First-principles data

Within r2SCAN+rVV10, C$_3$H$_{15}$Cl$_3$MnNO$_3$P in #4 is found to have a slope of E$_g$ versus pressure of 60.0 meV/GPa, a calculated derivative of the band gap with respect to ln V of -1.24 eV, a calculated dE_g^dir/d ln V of -1.20 eV, a log-log slope of magnetic moment versus volume of 0.00 and a modulus of hydrostatic compression of 20.7 GPa.
Within r²SCAN, Bi(TeO$_3$)F in #29 is found to have a slope of E$_g$ versus pressure of 9.0 meV/GPa, a calculated derivative of the band gap with respect to ln V of -0.54 eV, a calculated dE_g^dir/d ln V of -0.48 eV and a modulus of hydrostatic compression of 60.1 GPa.